DFT results

MACE-MPA-0 (machine-learned potential) predicts that MgN2RbSc (P-4m2) has a volume of the conventional unit cell (5 atoms) of 102.9 Å³.
LDA predicts that Ca4GeP (P4/mmm) has a volume of the unit cell of 163.9 Å³, a number of formula units Z of 1 and a volume per atom of 27.32 Å³.
r2SCAN+U gives La4O9Ti2 (P2/c) a unit cell volume of 408.9 Å³ and a number of atoms in the cell of 30.
r2SCAN gives Ba2GeO6Ti (Fm-3m) a conventional cell volume (Z = 4) of 493.2 Å³ and a volume per atom of 12.33 Å³.
PBE gives Si3Sn5 (P-43m) a unit cell volume of 238.9 Å³ and a number of formula units Z of 1.
r2SCAN gives AsCrO3ScSr2 (P4/nmm) a unit-cell volume of 266.7 Å³ and a number of formula units Z of 2.
SevenNet-l3i5 (machine-learned potential) gives Pt2SnSr5 (I4/mcm) a cell volume of 1064 Å³ and a number of atoms in the cell of 32.
PET-MAD-S 1.6 (machine-learned potential) gives RbLiCdF6 (P312) a unit cell volume (Z = 1) of 153.8 Å³.
r2SCAN gives Ga3Sr2 (Cmcm) a cell volume (20 atoms) of 556.8 Å³.
MACE-MPA-0 (machine-learned potential) predicts that ordered Hf0.5Ti0.5O2 (P21/m) has a unit cell volume (12 atoms) of 132.7 Å³.
r2SCAN+U predicts that Bi2FeGaO6 (P1) has a unit cell volume (Z = 1) of 133.6 Å³.
PBEsol predicts that Ce2Cl5O2 (Cmmm) has a unit-cell volume (Z = 2) of 469.9 Å³ and a volume per atom of 26.11 Å³.
PBE predicts that Ga2InN3 (Immm) has a conventional cell volume of 131.1 Å³, a number of atoms in the cell of 12 and a volume per atom of 10.92 Å³.
LDA gives A-type gadolinium(III) oxide a unit cell volume of 67.41 Å³, a number of atoms in the cell of 5 and a volume per atom of 13.48 Å³.
r2SCAN+U gives NiO3Tc (R3c) a unit cell volume (hexagonal axes) of 313.2 Å³, a number of atoms in the cell of 30 and a volume per atom of 10.44 Å³.
PBEsol gives N2OTaY (Ima2) a unit-cell volume (Z = 4) of 244.4 Å³.
PBEsol gives Ti3HfZn4 (P4/mmm) a cell volume V (8 atoms) of 123.9 Å³.
r2SCAN predicts that Ca2Zr7O16 (Cm) has a volume of the conventional unit cell (50 atoms) of 658.5 Å³.
B3LYP gives BaCuO5Tm2 (Pnma) a unit-cell volume of 490.7 Å³ and a number of atoms in the cell of 36.
HSE06 gives AgLaMoO8W (I-4) a unit cell volume (24 atoms) of 341.2 Å³ and a volume per atom of 14.22 Å³.
PBE gives zirconium monobromide (P4/nmm) a cell volume V of 108.8 Å³, a number of formula units Z of 2 and a volume per atom of 27.19 Å³.
PET-OMat-S (machine-learned potential) gives Ta3NbW2 (P4/mmm) a cell volume (6 atoms) of 104.8 Å³.
r2SCAN+U gives Ba3Fe2O6 (I4/mmm) a conventional cell volume (Z = 2) of 344.1 Å³ and a volume per atom of 15.64 Å³.
rVV10 predicts that ClHLu (R-3m) has a volume of the unit cell (hexagonal axes, 18 atoms) of 309.8 Å³.